Simulation summary

Hf6MnAs2 (space group P31m, no. 157) | SOGGA | density of states within about 0.4 eV of the Fermi level: 0.796 states/eV per atom | spin polarisation near the Fermi level: -0.48 % | largest spin moment on one atom: 0.778 μB